Calculated properties

ordered Hf0.5Zr4.5Sn [P4/mmm] by r2SCAN -> electric field gradient Vzz at Hf -18.4 ×10²¹ V/m², Hf quadrupolar asymmetry parameter ηQ 0.00, Hf quadrupolar coupling constant CQ (absolute value) 1499 MHz, highest ν_NQR(Hf) 321 MHz, electric field gradient Vzz at Sn 0.30 ×10²¹ V/m², Sn quadrupolar asymmetry parameter ηQ 0.00
H2Pb2SOI2 [Cm] by rev-vdW-DF2 -> mean atomic volume 24.7 Å³ per atom